With r2SCAN, we obtain for rhombohedral Li3PtIn3O8 (space group R-3m) a heat of formation of -1.7 eV atom⁻¹.